formula  space group  method  remark  result
orthorhombic WO2F2·H2O  Pmn2_1, orthorhombic  r²SCAN+rVV10  -  magnetic moment per formula unit 0.00 μB
hexagonal Co3Si2Zr  P6/mmm, hexagonal  r²SCAN  -  magnetic moment 0.00 μB per formula unit
monoclinic Li2W2O7 (lithium ditungstate)  C2/m, monoclinic  GGA-PBE  -  magnetic moment 0.00 μB/formula unit
cubic CrCu3  Pm-3m, cubic  BLYP  not the ground state  magnetic moment 4.18 μB per formula unit
trigonal Cl6InRbV  P-31c, trigonal  r²SCAN+U+rVV10  -  net magnetic moment 0.00 μB/formula unit
cubic Fe15SbTi16  Fm-3m, cubic  r²SCAN  -  magnetic moment 8.65 μB/formula unit
Hf2Mn3Ni  R-3m  r²SCAN  -  total magnetic moment 7.75 μB per formula unit
orthorhombic As2NbNi  Pnma, orthorhombic  r²SCAN+rVV10  -  net magnetic moment 0.00 μB/formula unit